Q: What does M06-SX give for Rb2ZnCdAs2 (space group P-4m2)?
A: The theoretical direct band gap is 0.677 eV.

Task: estimate the r2SCAN + SOC result for orthorhombic Ir3Rh2Fe3 (space group Pmmm).
Answer: MAE per unit volume 4.39 MJ/m³, magneto-crystalline anisotropy energy E_MCA 0.98 meV per magnetic atom, μ₀H_K 31 T, hardness parameter κ 6.51, upper limit of the energy product 26 kJ/m³ and total spin magnetisation (μ₀M_spin) 0.36 T

Task: estimate the PBEsol + SOC result for tetragonal AlZnIr2 (space group P4/mmm).
Answer: resistivity ρ_a at T = 300 K 4.1 μΩ·cm and electrical resistivity along the c axis at 300 K 5.0 μΩ·cm

Q: What does r2SCAN+rVV10 give for the TmTl(111)/Pr2O2Se(0001) interface (remark: this method failed a lab check: work of separation)?
A: The work of separation W_sep is 1.37 J m⁻².

Q: What does r2SCAN+rVV10 give for amorphous Zr55Y45 oxide (remark: a learned potential made the glass)?
A: The mean Born effective charge of oxygen is -2.51 e, the mean Born effective charge of yttrium is 3.87 e and the mean Born effective charge of zirconium is 4.96 e.

Q: What does r2SCAN+rVV10 give for trigonal AlGeTe3 (space group P-31m) (absolute temperature 600 K)?
A: The median v_g of heat-carrying phonons along the direction of lowest κ is 1.3 km s⁻¹ and the median τ of heat-carrying phonons along the direction of lowest κ is 27 ps.

Task: estimate the r2SCAN+rVV10 result for trigonal DyTbCs2S4 (space group P-3m1).
Answer: ΔE_f -2.2 eV atom⁻¹

Q: What does r2SCAN+rVV10 give for monoclinic PuMnBaSe4 (space group P2_1/m)?
A: The net spin moment is 0.0 μB per atom.

Task: estimate the r2SCAN+rVV10 result for orthorhombic AgCs2I5 (space group Fmmm).
Answer: first-neighbor distance r(Ag–I) 2.65 Å, closest I–I contact distance 2.98 Å and first-neighbor distance r(Cs–I) 3.86 Å

Q: What does r2SCAN+U+rVV10 give for triclinic VTa2F12 (space group P-1)?
A: The spin splitting between the valence band edges is 5.02 eV and the spin splitting between the conduction band edges is 0.02 eV.

Task: estimate the r2SCAN with HSE06 band edges result for crystalline Mg on amorphous HfO2 (remark: a learned potential made the glass; doubtful).
Answer: barrier height Φ_Bp 4.536 eV

Q: What does r2SCAN+U give for orthorhombic PuSr2RbO5 (space group Immm)?
A: The atomic volume is 18 Å³/atom.

Task: estimate the r2SCAN+rVV10 result for tetragonal BiSn2Sr (space group P4/mmm).
Answer: B_0 46 GPa

Q: What does r2SCAN give for orthorhombic Hf5Ge4 (space group Pnma) (absolute temperature 600 K) (remark: metallic, and in good metals electrons carry most of the heat; the lattice part leaves out scattering by electrons, so may be too high)?
A: The lattice thermal conductivity is 1.8 W/m-K, the lattice contribution to thermal conductivity in the isotopically pure limit is 1.8 W/m-K, the lattice thermal conductivity κ_L for 100 nm grains is 1.4 W/m-K, the lattice contribution to the thermal diffusivity is 0.81 mm²/s, the constant-volume heat capacity is 2.20 MJ/(m³ K) and the heat-capacity-weighted relative anharmonic linewidth (% of phonon frequency) is 1.7.

Q: What does HSE06 + SOC give for electrons as charge carriers in hexagonal MoTe2 (space group P-6m2)?
A: The absolute Seebeck coefficient S(T = 900 K) at doping level N = 1e+18 cm⁻³ is -700 μV K⁻¹, the absolute Seebeck coefficient S(T = 900 K) at doping level N = 1e+19 cm⁻³ is -555 μV K⁻¹, the absolute Seebeck coefficient S(T = 900 K) at doping level N = 1e+20 cm⁻³ is -359 μV K⁻¹ and the absolute Seebeck coefficient S(T = 900 K) at doping level N = 1e+21 cm⁻³ is -171 μV K⁻¹.

Task: estimate the TASK result for cubic AlSb (space group F-43m) ((110) in-plane biaxial strain of +1.5%).
Answer: theoretical direct band gap 2.632 eV
In experiments on unstrained AlSb (zincblende, F-43m), the smallest direct gap is 2.2 eV (300 K).